Formula & Symmetry & System & Theory & Remark & Result \\
\hline
rhombohedral O$_6$SbScZn$_2$ & R3, No. 146 & - & optB88-vdW & doubtful & hole mass (harmonic mean over directions) 4.342 m_e \\
monoclinic CuGaOS & P2$_1$/c, No. 14 & sulfur-on-oxygen antisite defect ($\mathrm{S_{O}}$), in the growth that favours it most & r2SCAN with HSE06 band edges & - & formation energy with Fermi level in mid gap 0.99 eV \\
cubic Ba$_2$MoO$_6$Zn & Fm$\bar{3}$m, No. 225 & barium monovacancy ($\mathrm{V_{Ba}}$) & r2SCAN with HSE06 band edges & further charges may be stable & transition level above valence band (+3/+2) 0.89 eV; transition level below conduction band (+3/+2) 2.73 eV; transition level above valence band (+2/-2) 1.13 eV; transition level below conduction band (+2/-2) 2.50 eV \\
orthorhombic Ag$_5$InMg$_2$ & Pbam, No. 55 & - & r2SCAN & - & absorption of a small sphere in water (400 to 700 nm) 15 μm²/μm³; absorption of a small sphere in water (700 to 1350 nm) 2.6 μm²/μm³ \\
BaPt5 & P6/mmm & (10-10) surface, ending in half a plane of BaPt over Pt & r2SCAN & - & tensile surface stress averaged over directions 1.7 N/m \\
tetragonal BLaNi$_2$Ru & P4/mmm, No. 123 & - & r2SCAN & - & mean Bader basin volume (La) 18.4 Å³; mean Bader basin volume (Ni) 13.2 Å³; mean Bader basin volume (Ru) 17.3 Å³; mean Bader basin volume (B) 8.5 Å³ \\
monoclinic O$_6$Si$_2$Ti & C2/c, No. 15 & boron substituting for silicon ($\mathrm{B_{Si}}$) & r2SCAN, against HSE06's band edges & - & defect's donor level, below the conduction-band bottom 4.24 eV \\
SrAg2Zn3 & P6/mmm & - & r2SCAN & - & nearest neighbours (Ag–Zn) 2.73 Å; nearest neighbours (Sr–Ag) 3.19 Å \\
tetragonal CuGa$_{12}$Y$_3$ & P4/mmm, No. 123 & - & r2SCAN & - & energy of formation -0.37 eV/atom \\
Pnnm PtGe2(110) on P4/ncc Sr3SiO5(100) & - & - & r2SCAN+rVV10 with HSE06 band edges & this method failed a lab check: a barrier's change between two metals on one substrate & electron barrier 2.96 eV; hole barrier 2.65 eV \\
orthorhombic PtSn$_3$V$_{12}$ & Pmmm, No. 47 & - & r2SCAN & - & calculated band gap with spin-orbit coupling 0.00 eV \\
amorphous Hf57Si24Mg19 oxide & - & - & r2SCAN+rVV10 & a learned potential made the glass & density 6.850 g/cm³; Young's modulus 119.638 GPa; mean coordination of the cations 5.434; mean bond length 2.006 Å; formation energy -3.417 eV/atom \\
hexagonal CoIn$_3$Y$_8$ & P6$_3$mc, No. 186 & (10$\bar{1}$0) surface plane, 2 Y termination above Y & r2SCAN & - & work function 2.97 eV \\
rhombohedral BaMg$_2$O$_8$P$_2$ & R$\bar{3}$, No. 148 & at 600 K & r2SCAN & - & lattice thermal conductivity 2.6 W/(m K); isotopically pure lattice thermal conductivity 2.7 W/(m K); lattice thermal conductivity in 100 nm grains 2.4 W/(m K); lattice thermal diffusivity 0.88 mm²/s; isochoric heat capacity 2.99 MJ/(m³ K); heat capacity weighted anharmonic linewidth percent of frequency 3.6 \\
tetragonal Ni$_5$TeZn & P4/mmm, No. 123 & - & r2SCAN & - & electrons per atom (filled shells, Te 5p) 4.3; band centre from the Fermi level (filled shells, Te 5p) -5.25 eV \\
Rb2Mn2US6 & C2/m & - & r2SCAN+rVV10 & - & nearest neighbours (Mn–S) 2.47 Å; nearest neighbours (U–S) 2.60 Å; nearest neighbours (Rb–S) 3.23 Å \\